First-principles data

With MACE-MPA-0 (machine-learned potential), we obtain for CoMoCr$_{2}$ [Fm-3m] a formation energy of 0.2 eV per atom. Calculations on Hf3AuIn2 [P4/mmm] with r2SCAN meta-GGA yield an elastic constant (C11) of 186 GPa, an elastic constant (C12) of 78.9 GPa, an elastic constant (C13) of 89.6 GPa, an elastic constant (C33) of 178 GPa, an elastic constant (C44) of 81.5 GPa and an elastic constant (C66) of 45.4 GPa. With r2SCAN+U, we obtain for a (11-20)-oriented SnCoO$_{3}$ surface [R3c] (outermost layer O, subsurface O and O, from the bulk band edges) a surface electron affinity of 5.5 eV. With DFT (PBEsol), we obtain for Hg$_{2}$Cd$_{3}$SSe$_{4}$ [R3m] a volume of 28 Å³ per atom. With r2SCAN meta-GGA, we obtain for YZrCo4 [F-43m] a Curie temperature of 449 K, a mean field temperature of 786 K, a Curie Weiss temperature of 786 K and a magnon bandwidth of 635 meV. Calculations on InTiZrSc [P4/nmm] with r2SCAN meta-GGA yield a volume of 21 Å³ per atom. With r2SCAN+U, we obtain for NiP$_{4}$O$_{11}$ [P2$_{1}$/c] an elastic constant (C46) of -1.5 GPa. With r2SCAN meta-GGA, we obtain for ScLuY$_{6}$O$_{2}$ [Fm-3m] a density of 5.549 g/cm³, a mean distance to the nearest neighbour of 2.652 Å, a lattice constant a of 9.796 Å, a mean distance from Sc to its 12 nearest neighbours of 3.463 Å and a mean distance from Lu to its 12 nearest neighbours of 3.463 Å.